DFT results

Ti2Mn (space group No. 63) by DFT-r2SCAN => maximum sphere-projected spin moment 0.74 μ_B
Rb3TlU2Te6 (space group No. 12) by r²SCAN+rVV10 => maximum sphere-projected spin moment 2.15 μ_B
Ba3MnU2S9 (space group P-3m1) by r²SCAN+rVV10 => maximum sphere-projected spin moment 4.03 μ_B
NiPa2O6 (space group No. 58) by r²SCAN+U => maximum sphere-projected spin moment 1.69 μ_B, energy difference E_non-AM − E_AM between the most stable non-altermagnetic and altermagnetic orders -0.4 meV per magnetic atom